Calculated properties

Task: estimate the r²SCAN+rVV10 result for molybdenum (110) on a bismuth (0001) substrate, coincidence cell 3.
Answer: ideal work of separation (W_sep) 2.09 J/m2, minimum distance across the interface d_min 2.86 Å and V_CPD 0.528 eV

Task: estimate the r²SCAN+rVV10 result for tungsten diselenide (0001) on a gallium antimonide (111)A substrate.
Answer: ideal work of separation (W_sep) 0.33 J/m2, minimum distance across the interface d_min 3.42 Å and interfacial dipole -0.11 eV

Q: What does r²SCAN+rVV10 give for iridium monosilicide (010) on a Na2PtO2 (011) substrate (remark: this method failed a lab check: work of separation)?
A: The ideal work of separation (W_sep) is 0.743 J/m2.

Task: estimate the r²SCAN+rVV10 result for P63/mmc La(0001) on I4/mmm Pa(110).
Answer: ideal work of separation (W_sep) 2.15 J/m2, minimum distance across the interface d_min 3.11 Å and V_CPD -0.219 eV

Task: estimate the r²SCAN+rVV10 result for cobalt monosilicide (111) on a La2GeI2 (0001) substrate (remark: this method failed a lab check: work of separation).
Answer: ideal work of separation (W_sep) 0.57 J/m2

Task: estimate the r²SCAN+rVV10 result for CoGa (110) on a barium hexafluorosilicate (11-20) substrate (remark: this method failed a lab check: work of separation).
Answer: ideal work of separation (W_sep) 0.35 J/m2

Q: What does r²SCAN+rVV10 give for trinickel diselenide (10-11) on a magnesium diboride (10-11) substrate?
A: The ideal work of separation (W_sep) is 1.79 J/m2, the minimum distance across the interface d_min is 2.02 Å and the V_CPD is 1.01 eV.

Q: What does r²SCAN+rVV10 give for Ti2AlC (0001) on a Sr2ZnN2 (110) substrate (remark: this method failed a lab check: work of separation)?
A: The ideal work of separation (W_sep) is 3.31 J/m2.

Task: estimate the r²SCAN+rVV10 result for AlInP2 (112) [zincblende (110)] on an indium oxide (110) substrate.
Answer: ideal work of separation (W_sep) 1.31 J/m2, minimum distance across the interface d_min 1.62 Å and interfacial dipole 0.36 eV

Q: What does r²SCAN+rVV10 give for ZrMo2 (111) on a Ti5Se4 (100) substrate?
A: The ideal work of separation (W_sep) is 2.22 J/m2, the minimum distance across the interface d_min is 2.50 Å and the V_CPD is -0.0123 eV.

Task: estimate the r²SCAN+rVV10 result for Fm-3m CdF2(110) on Cmcm La3TaO7(001), fit 2.
Answer: ideal work of separation (W_sep) 1.86 J/m2, minimum distance across the interface d_min 2.24 Å and interfacial dipole 1.40 eV

Task: estimate the r²SCAN+rVV10 result for platinum (100) on a cobalt distannide (110) substrate.
Answer: ideal work of separation (W_sep) 3.50 J/m2, minimum distance across the interface d_min 2.60 Å and V_CPD 1.39 eV